Computed values

We ran PBEsol on In₃AlP₄ [No. 47] and found that its volume of the conventional unit cell is 158.3 Å³ and its number of atoms in the cell is 8. When AuIn₄Sb [No. 166] is calculated with PBEsol, the unit cell volume (hexagonal axes, Z = 3) is 481.6 Å³. We ran r²SCAN on SrAgAs [No. 109] and found that its volume of the conventional unit cell (Z = 4) is 306.2 Å³. When lithium metaborate [No. 166] is calculated with r2SCANh, the cell volume (hexagonal axes) is 122.2 Å³, the number of atoms in the cell is 12 and the volume per atom is 10.18 Å³. When VRuCoNi [No. 47] is calculated with r²SCAN (remark: doubtful), the unit-cell volume (4 atoms) is 47.72 Å³. When magnesium metagermanate [No. 11] is calculated with HSE06+D3, the cell volume (10 atoms) is 121.3 Å³. When Cs₃K₃H₄F₂ [No. 5] is calculated with PBEsol, the volume of the conventional unit cell is 600.7 Å³ and the number of formula units Z is 2. When Al(NH2)F2 [Cc] is calculated with vdW-DF3-opt2, the conventional cell volume is 195.4 Å³ and the number of formula units Z is 4. When SnSiO₄ [No. 216] is calculated with PBEsol, the unit-cell volume is 537.7 Å³ and the number of atoms in the cell is 24. When ScAu₂ [No. 139] is calculated with r²SCAN, the unit cell volume (6 atoms) is 109.9 Å³. When Ca₂Y₂CBi₂ [No. 187] is calculated with PBEsol, the conventional cell volume is 204.8 Å³, the number of formula units Z is 1 and the volume per atom is 29.26 Å³. When HfPtSe₄ [No. 10] is calculated with rVV10, the conventional cell volume is 144.7 Å³, the number of formula units Z is 1 and the volume per atom is 24.12 Å³. When Pb2TeS [R-3m] is calculated with vdW-DF-cx, the unit cell volume (hexagonal axes) is 360.6 Å³ and the number of formula units Z is 3. We ran r²SCAN on scandium niobate [No. 82] and found that its cell volume (Z = 8) is 573.1 Å³ and its volume per atom is 11.94 Å³. We ran PET-OMAD-S (machine-learned potential) on Ca₂HfZrS₆ [No. 146] and found that its unit cell volume (hexagonal axes) is 689.0 Å³, its number of atoms in the cell is 30 and its volume per atom is 22.97 Å³. When Cu₂ZnHfS₄ [No. 111] is calculated with SevenNet-0 (machine-learned potential), the volume of the unit cell is 161.6 Å³ and the number of formula units Z is 1. When KCd₄Sb₃ [No. 123] is calculated with PBEsol, the unit cell volume (8 atoms) is 237.5 Å³. When Fe₂CoGe [No. 216] is calculated with r²SCAN, the conventional cell volume (16 atoms) is 185.8 Å³. When HfZrPt₂Pd₄ [No. 123] is calculated with PET-OMAD-S (machine-learned potential), the unit cell volume is 125.1 Å³ and the number of atoms in the cell is 8. When CrCo₂PtN [No. 123] is calculated with BEEF-vdW (remark: doubtful), the cell volume V is 57.11 Å³, the number of formula units Z is 1 and the volume per atom is 11.42 Å³. We ran r²SCAN on BeAg₂SnTe₂Se₂ [No. 5] and found that its unit-cell volume is 437.6 Å³ and its number of formula units Z is 2. When CuGe₃ [No. 64] is calculated with r²SCAN, the unit cell volume (Z = 8) is 540.2 Å³. We ran r²SCAN on Sc2Pt3Cu4 [C2/m] and found that its unit cell volume (18 atoms) is 262.1 Å³. When ZrO2 [P42/nmc] is calculated with rigid-ion Morse (force field) (remark: doubtful), the conventional cell volume is 66.04 Å³ and the number of formula units Z is 2.